compound	space group	case	theory	remark	result
SrCaZnP2	#36	Zn vacancy	r²SCAN with HSE06 band edges	further charges may be stable	transition level above valence band (+2/-2) 0.18 eV; transition level below conduction band (+2/-2) 0.82 eV
CaTi4N6	Cmcm	-	r2SCAN meta-GGA	-	strongest infrared line 259 cm-1; strongest infrared line's intensity 9321 km/mol; total infrared intensity 33905 km/mol; highest polar longitudinal frequency 904 cm-1
CaIrIn5	#123	-	r2SCAN meta-GGA	-	width of hyperbolic range 0.00 eV; mean interband ε2 from 800 to 2500 nm 35
R3m GeTe(11-20) on Fd-3m La2Hf2O7(110)	-	-	r²SCAN+rVV10 with HSE06 band edges	-	valence offset (film less substrate) 3.04 eV; conduction offset (film less substrate) -2.16 eV
Pb3TeSe8	#166	-	r²SCAN-L	doubtful: it includes the strain energy of another functional's geometry	energy of formation -0.1 eV per atom
CaZn2N2	#164	-	r2SCAN meta-GGA	-	density 5.39 g/cm³; energy above competing phases -95 meV/atom; cohesive energy 3.47 eV/atom
As	Cmce	-	HSE06 + SOC	-	undoped Seebeck coefficient (300 K) -156 μV/K; undoped Seebeck coefficient (600 K) -115 μV/K; undoped Seebeck coefficient (900 K) -98 μV/K
KH2N	#18	neutral H vacancy, pure-element reservoirs, 32-atom supercell	DFT-LDA	doubtful: it includes the strain energy of another functional's geometry	defect formation energy 2.8 eV
InRuSbO6	P42nm	-	r2SCAN meta-GGA	-	shear modulus 97.7 GPa; Young's modulus 255 GPa; Poisson ratio 0.30; density 6.84 g/cm³; hydrostatic bulk modulus 212 GPa; universal anisotropy index 1.7
CdWF6	#12	-	r²SCAN+U+rVV10	-	magnetisation 0.21 T
BaScPt2Zn	I-4m2	-	r2SCAN meta-GGA	-	mean Bader charge (Ba) 1.24 e; mean Bader charge (Sc) 1.58 e; mean Bader charge (Pt) -1.49 e; mean Bader charge (Zn) 0.16 e
lanthanum tantalum oxynitride	#69	-	r2SCAN meta-GGA	-	energy above hull 50 meV/atom; cohesive energy 7.06 eV/atom; density 9.20 g/cm³; formation energy with spin-orbit coupling -2.198 eV/atom